First-principles data

r²SCAN+rVV10 gives Ca3Cu2Br8 [C2/m] an electron effective mass m* of 0.56 m_0.